Simulation summary

Compound	Space group	Functional	Result
Zr₃Si₂	P4/mbm	PBEsol	unit cell volume 181.7 Å³; number of atoms in the cell 10
CdAl4As4S	Cm	r2SCAN+rVV10	volume of the conventional unit cell (20 atoms) 460.4 Å³; volume per atom 23.02 Å³
euclase (BeAlSiO₄(OH))	-	optB86b-vdW	unit cell volume (36 atoms) 316.4 Å³
Cu₃O	P4₂/nnm	r²SCAN	volume of the unit cell (Z = 4) 193.3 Å³; volume per atom 12.08 Å³